r2SCAN gives Na2MgZnAs2 [P-4m2, #115] a unit cell volume of 127.8 Å³ and a number of formula units Z of 1.
MACE-MPA-0+D3(BJ) (machine-learned potential) gives yttrium trichloride [C2/m, #12] a unit cell volume (Z = 4) of 487.0 Å³.
r2SCAN gives half-Heusler ScPdBi a unit cell volume of 270.7 Å³ and a number of formula units Z of 4.
HSE06 gives LiCd2InS4 [Cm, #8] a unit cell volume (16 atoms) of 388.5 Å³.
r2SCAN predicts that YCuOS [P4/nmm, #129] has a unit cell volume of 121.1 Å³ and a number of formula units Z of 2.
HSE06 gives Hf2GePtS8 [C2/m, #12] a unit cell volume (24 atoms) of 517.3 Å³.
LDA predicts that BaAl2Si2 [I4/mmm, #139] has a unit cell volume (Z = 2) of 209.0 Å³.
PBEsol predicts that Co4CuSe8 [F-43m, #216] has a unit cell volume of 932.3 Å³ and a number of atoms in the cell of 52.
r2SCAN gives SrPdZnSn2 [P4/nmm, #129] a unit cell volume of 236.6 Å³ and a number of atoms in the cell of 10.
r2SCAN gives KLiO2 [C2, #5] a unit cell volume of 102.6 Å³, a number of formula units Z of 2 and a volume per atom of 12.83 Å³.
PET-MAD-S 1.6 (machine-learned potential) predicts that MoNbAg2Al4 [Pmm2] has a unit cell volume (Z = 1) of 128.0 Å³ and a volume per atom of 16.00 Å³.
MACE-MPA-0 (machine-learned potential) gives BaSrHfTiO6 [Pmmm] a unit cell volume (10 atoms) of 135.9 Å³ and a volume per atom of 13.59 Å³.
r2SCAN predicts that MnRhCuAu [I-4m2, #119] has a unit cell volume (8 atoms) of 114.2 Å³.
r2SCAN predicts that ScNbRh6 [Fm-3m] has a unit cell volume (32 atoms) of 466.6 Å³.
r2SCAN predicts that 4H-carborundum has a unit cell volume (Z = 4) of 82.65 Å³.
SevenNet-l3i5 (machine-learned potential) gives AuCu2In [F-43m] a unit cell volume (16 atoms) of 257.6 Å³.
r2SCAN predicts that sodium potassium fluorosilicate [P42/mmc, #131] has a unit cell volume of 249.7 Å³ and a number of formula units Z of 2.
PBEsol predicts that ordered Hf1.5Zr0.5MoN3 [R3, #146] has a unit cell volume (hexagonal axes) of 401.3 Å³ and a number of atoms in the cell of 36.
PBEsol gives CaPbHfZrO6 [Cm, #8] a unit cell volume of 266.7 Å³ and a number of atoms in the cell of 20.
PBEsol predicts that Y4Sb3As [Pm-3m] has a unit cell volume of 219.4 Å³, a number of atoms in the cell of 8 and a volume per atom of 27.43 Å³.
r2SCAN gives Cs2Zn3Al3P6 [R32, #155] a unit cell volume (hexagonal axes, Z = 3) of 947.5 Å³.
vdW-DF2 gives Mg5Ti3 [I4/mmm, #139] a unit cell volume of 320.9 Å³ and a number of formula units Z of 2.
r2SCAN predicts that ScPt2Ga4 [R-3m, #166] has a unit cell volume (hexagonal axes, Z = 3) of 347.8 Å³ and a volume per atom of 16.56 Å³.
PET-MAD-S 1.6 (machine-learned potential) predicts that Ta5VN6 [P-6, #174] has a unit cell volume of 133.5 Å³ and a number of atoms in the cell of 12.
B3LYP gives Ca5(BO3)3F [Cm, #8] a unit cell volume (36 atoms) of 464.8 Å³.
SG4 predicts that CuInGa4Se8 [P-42m] has a unit cell volume (14 atoms) of 333.1 Å³ and a volume per atom of 23.79 Å³.
rVV10 predicts that CaAlSiH [P3m1, #156] has a unit cell volume (4 atoms) of 70.43 Å³.
PET-OMat-S (machine-learned potential) gives AuCuSn2 [Imm2, #44] a unit cell volume (Z = 4) of 347.3 Å³.
SCAN+rVV10 gives SrPdO3 [P6322, #182] a unit cell volume of 150.7 Å³ and a number of atoms in the cell of 10.
r2SCAN predicts that WMoVC3 [P-6, #174] has a unit cell volume of 59.97 Å³ and a number of atoms in the cell of 6.
PBE gives NbMoCo2Si2 [Pmn21, #31] a unit cell volume of 156.0 Å³, a number of formula units Z of 2 and a volume per atom of 13.00 Å³.
PBE gives ordered Mg0.5Zn0.5O [Ima2, #46] a unit cell volume (32 atoms) of 397.7 Å³.